Calculated properties

Task: estimate the DFT-PBEsol result for ScBN2 [Pmc21].
Answer: volume of the unit cell 75.89 Å³, number of formula units Z 2 and volume per atom 9.486 Å³

Q: What does SevenNet-0 (machine-learned potential) give for the cesium molybdenum iodide Cs$_2$MoI$_6$ [P$\bar{3}$m1]?
A: The volume of the unit cell is 433.9 Å³ and the number of atoms in the cell is 9.

Task: estimate the hybrid DFT (HSE06) result for InAl2Sb3 [I-4m2].
Answer: volume of the unit cell 373.6 Å³ and number of atoms in the cell 12

Q: What does DFT (r2SCAN) give for NiPbH6 [R-3m]?
A: The volume of the unit cell (hexagonal axes) is 218.9 Å³ and the number of atoms in the cell is 24.

Task: estimate the revPBE result for the indium gallium nitride InGaN$_2$ [P3m1].
Answer: volume of the unit cell 57.41 Å³ and number of formula units Z 1

Task: estimate the PBE+U result for MgFeO(AsO$_4$) [C2/c].
Answer: volume of the unit cell 394.2 Å³, number of formula units Z 4 and volume per atom 12.32 Å³

Task: estimate the r²SCAN+SOC result for TiMoC [R3m].
Answer: volume of the unit cell (hexagonal axes) 114.2 Å³, number of formula units Z 3 and volume per atom 12.69 Å³

Task: estimate the DFT-PBEsol result for WPt$_2$Cu intermetallic [Cmmm].
Answer: volume of the unit cell (Z = 2) 113.4 Å³ and volume per atom 14.17 Å³

Task: estimate the MACE-MPA-0 (machine-learned potential) result for the vanadium nickel silicide VNi$_2$Si$_2$ [I4/mmm].
Answer: volume of the unit cell 123.8 Å³ and number of atoms in the cell 10

Q: What does r²SCAN+U give for the sodium lead manganese oxide NaPbMnO$_4$ [Imma]?
A: The volume of the unit cell is 375.8 Å³, the number of formula units Z is 4 and the volume per atom is 13.42 Å³.

Task: estimate the HSE06+D3 result for kagome Fe3Sn2 [R-3m].
Answer: volume of the unit cell (hexagonal axes, Z = 6) 490.5 Å³ and volume per atom 16.35 Å³

Q: What does r²SCAN+rVV10 give for the magnesium ruthenium antimonide MgRu$_3$Sb$_3$ [P2/m]?
A: The volume of the unit cell is 1268 Å³ and the number of atoms in the cell is 70.

Q: What does revPBE give for TaVO4 [Cmmm]?
A: The volume of the unit cell (Z = 2) is 137.2 Å³.

Q: What does r²SCAN+U+rVV10 give for the lead manganese chloride PbMnCl$_6$ [C2/c]?
A: The volume of the unit cell (Z = 4) is 781.1 Å³.

Q: What does DFT-PBE give for YHg$_2$ intermetallic [P6/mmm]?
A: The volume of the unit cell (Z = 1) is 73.29 Å³ and the volume per atom is 24.43 Å³.

Task: estimate the MACE-MPA-0 (machine-learned potential) result for GaAlO3 [R32].
Answer: volume of the unit cell (hexagonal axes) 280.0 Å³ and number of atoms in the cell 30

Task: estimate the PBE+D3(BJ) result for trigonal TaHfS2Se2 [P3m1].
Answer: volume of the unit cell 127.5 Å³ and number of formula units Z 1

Q: What does r²SCAN+rVV10 give for CsCuCdSe2 [Cmme]?
A: The volume of the unit cell is 576.6 Å³ and the number of formula units Z is 4.

Task: estimate the SCAN result for GaAl3N3As [P3m1].
Answer: volume of the unit cell 104.7 Å³ and number of formula units Z 1

Task: estimate the optB88-vdW result for Ba2Bi3 [C2/m].
Answer: volume of the unit cell (10 atoms) 410.7 Å³

Task: estimate the PET-MAD-S 1.6 (machine-learned potential) result for Sn4PbSe5 [I4/m].
Answer: volume of the unit cell 557.5 Å³, number of atoms in the cell 20 and volume per atom 27.87 Å³

Q: What does r²SCAN+rVV10 give for PtSn$_4$ intermetallic [P3$_1$21]?
A: The volume of the unit cell is 358.1 Å³ and the number of atoms in the cell is 15.

Task: estimate the r²SCAN+D4 result for ordered Mg$_{0.2}$Cd$_{0.8}$Te [I$\bar{4}$].
Answer: volume of the unit cell 690.1 Å³, number of atoms in the cell 20 and volume per atom 34.50 Å³

Q: What does DFT (r2SCAN) give for KCd(CO$_3$)F [P$\bar{6}$]?
A: The volume of the unit cell (Z = 1) is 101.2 Å³.

Q: What does DFT-PBEsol give for MnFe$_5$Pt$_2$ intermetallic [I4/mmm]?
A: The volume of the unit cell (Z = 2) is 201.2 Å³ and the volume per atom is 12.58 Å³.

Q: What does DFT-PBEsol give for the tantalum chromium carbide Ta$_2$Cr$_2$C$_3$ [C2/m]?
A: The volume of the unit cell is 149.1 Å³ and the number of formula units Z is 2.

Task: estimate the PBEsol0 result for ZnAlAsO [Pca2$_1$].
Answer: volume of the unit cell 256.3 Å³ and number of atoms in the cell 16

Task: estimate the hybrid DFT (HSE06) result for the barium calcium zinc germanide BaCa$_3$Zn$_4$Ge$_4$ [C2/m].
Answer: volume of the unit cell 565.5 Å³, number of formula units Z 2 and volume per atom 23.56 Å³

Task: estimate the PET-OMat-S (machine-learned potential) result for beta-caesium chloride.
Answer: volume of the unit cell (Z = 4) 355.1 Å³

Q: What does DFT-PBEsol give for the magnesium zirconium titanium oxide Mg$_2$ZrTiO$_6$ [I4mm]?
A: The volume of the unit cell is 266.0 Å³ and the number of formula units Z is 2.

Q: What does DFT (r2SCAN) give for Na2PdCl4 [P4/mmm]?
A: The volume of the unit cell (7 atoms) is 167.7 Å³.

Q: What does r²SCAN+SOC give for WTi2C3 [Cm]?
A: The volume of the unit cell (Z = 2) is 127.8 Å³.